DFT results

Within GW (G₀W₀@r2SCAN), GeS2 (germanium disulfide) [P4_2/nmc] is found to have a calculated direct gap E_g^dir of 2.92 eV, a renormalisation factor Z at the valence-band maximum of 0.76, a quasiparticle renormalization factor Z at the CBM of 0.80, a calculated band gap with SOC of 2.74 eV and a calculated E_g^dir (with SOC) of 2.90 eV. Measurements on GeS2 (phase not stated) find a band gap of 3.4 eV.
Within HSE06 hybrid DFT, Cs7Ni4F15 [P21/c] is found to have a calculated direct gap E_g^dir of 6.21 eV.